Simulation summary

cubic Gd2Ru2O7 in Fd-3m was studied in r2SCAN meta-GGA, where its bulk modulus K equals 206 GPa.
Within PET-MAD-S 1.6 (machine-learned potential), cubic perovskite RbCaBr3 is found to have a frequency of the lowest Γ-point optical mode (negative values denote imaginary frequencies) of 19.51 cm-1.
tetragonal Al2SiSe in I-42d was studied in r2SCAN meta-GGA, where its formation energy equals -0.4 eV/atom.
monoclinic K2MgNp2Se6 in C2/m was studied in r2SCAN+rVV10, where its convex hull distance ΔE_hull equals 30 meV atom⁻¹, its cohesion energy equals 4.28 eV/atom, its mass per unit volume equals 5.22 g/cm^3 and its SOC-corrected formation energy equals -1.573 eV/atom.
Within r2SCAN meta-GGA, rhombohedral AuHf2(PO4)3 in R-3c is found to have a net magnetization of 0.0 μB/atom.
Within r2SCAN+U, monoclinic LiTlPuCl5 in C2/c is found to have an electric field gradient (EFG) Vzz at lithium nuclei of 0.031 ×10²¹ V/m², a Li quadrupolar asymmetry parameter ηQ of 0.46, an unsigned quadrupole coupling constant (QCC) of Li of 0.030 MHz, a position of the highest-frequency peak in the lithium NQR spectrum of 0.016 MHz, an electric field gradient (EFG) Vzz at thallium nuclei of 13.6 ×10²¹ V/m² and a Tl quadrupolar asymmetry parameter ηQ of 0.17.
Im-3m Ta(110) on R-3m RbDyS2(10-14), fit 2 was studied in r2SCAN+rVV10, where its shortest interfacial contact distance equals 2.56 angstrom and its interfacial dipole shift equals 2.73 eV.
monoclinic K3Tl2GaBr6 in C2/m was studied in r2SCAN+rVV10, where its mean net atomic charge of K from Bader analysis equals 0.83 e, its mean net atomic charge of Tl from Bader analysis equals 0.67 e, its mean net atomic charge of Ga from Bader analysis equals 0.68 e and its mean net atomic charge of Br from Bader analysis equals -0.75 e.
Within HSE06 hybrid DFT, σ-Ni2P2O7 in P21/c (remark: not the ground state) is found to have a calculated widest gap in the density of states around EF of 5.087 eV, a calculated E_LUMO − E_HOMO of 5.087 eV and a highest spin moment of any atom of 1.780 μ_B.
Within r2SCAN+U, triclinic Mg2FeV3O11 in P-1 is found to have a slope of Eg versus pressure of -11.0 meV/GPa, a calculated band gap volume deformation potential of 1.36 eV, a calculated direct band gap deformation potential ∂Eg,dir/∂ln V of 0.94 eV, a volume dependence of the magnetic moment, ∂ln m/∂ln V of 0.05 and a bulk modulus under hydrostatic loading of 124 GPa.
Within mBJ, γ-Ge3N4 in Fd-3m (-2.4% biaxial strain in the (110) plane) is found to have a calculated band gap Eg of 3.3 eV.
Within HSE06 hybrid DFT, rhombohedral SrCa8Bi6 in R-3 is found to have a calculated lowest direct band-gap energy E_dir of 0.922 eV and a hole effective mass mh* harmonically averaged over directions of 0.201 m0.
tetragonal TmCoGa5 in P4/mmm was studied in r2SCAN meta-GGA, where its imaginary part of the interband dielectric function at 3 eV equals 23 and its imaginary part of the interband dielectric function at 5 eV equals 8.0.
Within r2SCAN meta-GGA, orthorhombic Sr2Pd5Ge3 in Ibam is found to have a ρλ figure of merit along the worst transport axis of 34.6 ×10⁻¹⁶ Ω m².
Within r2SCAN+U+rVV10, triclinic CsAg2MoCl8 in P-1 is found to have an average volume per atom of 26 Å³ per atom.
YRhGe in P-62m was studied in r2SCAN meta-GGA, where its 4p orbital population per Ge atom (occupied states) equals 3.0 and its centroid of the occupied Ge 4p PDOS (EF = 0) equals -2.75 eV.
Within r2SCAN with HSE06's shift, amorphous Al2O3-MgO-SiO2 (molar ratio 37:38.4:24.7) (remark: a learned potential made the glass) is found to have a calculated Tauc band gap of 5.44 eV and an index of refraction (n) for 633 nm light of 1.640.
tetragonal ordered CsSrP0.5As0.5 in P4mm was studied in LC-ωPBE, where its elastic constant C13 equals 14.85 GPa, its elastic constant C33 equals 36.06 GPa, its elastic constant C44 equals 5.20 GPa and its νH equals 0.299.
GdNiSn in Pnma was studied in r2SCAN meta-GGA, where its imaginary part of the interband dielectric function at 3 eV equals 12 and its imaginary part of the interband dielectric function at 5 eV equals 8.7.
orthorhombic Sr2Ag5Ga5 in Pmmm was studied in r2SCAN meta-GGA, where its formation energy equals -0.3 eV/atom.
amorphous Dy0.9Zr0.1O1.55 on GaN was studied in r2SCAN meta-GGA (remark: a learned potential made the glass), where its mass density of the insulator equals 7.903 g/cm^3 and its ε∞ of the gate dielectric equals 3.871.
Within r2SCAN meta-GGA, tetragonal ScCuAg2 in I-4m2 is found to have an unsigned quadrupole coupling constant (QCC) of Cu of 8.34 MHz and a position of the highest-frequency peak in the copper NQR spectrum of 4.17 MHz.
hexagonal Zr2PdAs2 in P63/mmc was studied in r2SCAN meta-GGA, where its mean net atomic charge of Zr from Bader analysis equals 1.64 e, its mean net atomic charge of Pd from Bader analysis equals -0.79 e and its mean net atomic charge of As from Bader analysis equals -1.25 e.
cubic CrMnIrGa in F-43m was studied in r2SCAN meta-GGA, where its bulk modulus K equals 166 GPa.